Computed values

Li2MoO4 (I-4) | r²SCAN | crystal density 3.11 g/cm³ | cohesive energy (E_coh) 5.15 eV atom⁻¹; vs experiment: Li2MoO4 (R-3): density = 3.03 g/cm³ (single crystal)
CoNi14In7 (Amm2), double counting: fixed, kelvin: 600 | PBEsol+DMFT at 600 K with a fixed double counting | smaller of the magnetic-ion shares of the valence and conduction band edge states in DMFT, taken as 0 when no gap exists or a wide band sets it 0.0 %
Li4BN2H (Immm), no spin | r²SCAN | E_form -0.82 eV atom⁻¹
VMoN2 (P-6m2) | GGA-PBEsol | atomic volume 9.1 Å³ per atom
Y2C (R-3m), -1.5% uniaxial strain along [0001] | r²SCAN | N(E) within ~0.2 eV of E_F 0.767 states/eV per atom | avg. Fermi velocity v_F 2.206 10⁵ m/s | Drude plasma energy ħω_p averaged over directions 2.189 eV | ω_p (basal plane) 2.497 eV | intraband plasma frequency ω_p (E ∥ c) 1.383 eV | bulk resistivity × MFP, directional mean 22.46 10⁻¹⁶ Ω m²
Na3CuI4 (R-3m), at 1 GPa | GGA-PBE | computed minimum direct band gap 1.892 eV
rock-salt PbSe (Fm-3m) | PBE0 | computed minimum direct band gap 1.351 eV; vs experiment: smallest direct gap = 0.29 eV (rocksalt, 300 K, direct)
breithauptite (NiSb) (P63/mmc) | GGA-PBEsol | Debye temperature (elastic) 326.4 K
Li2ZnI4 (Pmn21) | r2SCAN, of the electrons alone, at long wavelengths | refractive index anisotropy (Δn) 0.017 | n 1.876
Na2AgHgF7 (Imma) | HSE | computed direct band gap 2.33 eV | crystal density 4.94 g/cm³
KGeH3 (Cm) | HSE | computed direct band gap 3.64 eV
Sr4Al6O12S (I-43m) | diffusion Monte Carlo on cohesion (with LDA's fixed nodes, against r2SCAN) | diffusion Monte Carlo correction to the cohesive energy -0.05 eV atom⁻¹
ordered Hf0.5Ti0.5O2 (P21212), fluorine replacing oxygen (next to 2 Hf and 1 Ti), 12.5% F | GGA-PBE | total magnetic moment per cell 1 μ_B | maximum atom-resolved spin moment 0.577 μ_B
rock-salt VN (Fm-3m) | r²SCAN | largest atomic magnetic moment 1.05 μ_B | volume magnetization μ_0M 0.00 T | magnitude of the spin polarisation P at the Fermi energy 0.0 % | E(lowest non-FM order) − E(FM) -141 meV per magnetic atom
Sr(OH)2·H2O (Cm) | r2SCAN+rVV10 | crystal density 2.84 g/cm³ | cohesive energy (E_coh) 4.13 eV atom⁻¹
TaO (Pm-3m) | PET-OMAD-S (machine-learned potential) | Hill-averaged shear modulus G_H 148.6 GPa | Young's modulus (Voigt–Reuss–Hill average) 376.6 GPa | C11 532.5 GPa | C12 137.8 GPa | C44 122.8 GPa | ν_H 0.267
TcIr4PtBe4 (P4/mmm) | r²SCAN | TDDFT reflectance at 58.4 nm 30.9 % | TDDFT reflectance at 30.4 nm 1.53 % | inverse absorption coefficient α⁻¹ at 58.4 nm from time-dependent density functional theory 4.9 nm | inverse absorption coefficient α⁻¹ at 30.4 nm from time-dependent density functional theory 16.9 nm
Li (Fm-3m) | PET-OMAD-S (machine-learned potential) | Hill-averaged shear modulus G_H 6.43 GPa | Young's modulus (Voigt–Reuss–Hill average) 16.64 GPa | C11 17.21 GPa | C12 11.55 GPa | C44 11.04 GPa | maximum phonon frequency at Γ (simulation cell) 341.9 cm⁻¹; vs experiment: Li (bcc, Im-3m): Young's modulus = 11.7 GPa; Li (β (bcc, A2), Im-3m): shear modulus = 4.2 GPa
ZnO2 (Pa-3) | r²SCAN | high-frequency dielectric constant 3.79 | lowest zone-centre optical mode frequency 132 cm⁻¹ | highest Γ-point phonon frequency including LO–TO splitting 882 cm⁻¹ | mean polar phonon frequency 254 cm⁻¹
ZrCl, sheet, two layers, turned 180°, Cl over Zr | PBE+D3(BJ) (remark: doubtful) | N(E) within ~0.2 eV of E_F 0.244 states/eV per atom
BaLa3Sn2 (P4/nmm) | GGA-PBE | atomic volume 37.2 Å³ per atom
BaCoFeAs2(100) surface (I-4m2), 7.7 Å film | GGA-PBEsol (remark: doubtful) | surface energy per unit area 1.25 J m-2
ScCr2 (I4122) | r²SCAN | shear elastic modulus 33 GPa | E 85 GPa
KPaO3 (Pm-3m) | HSE | computed direct band gap 5.38 eV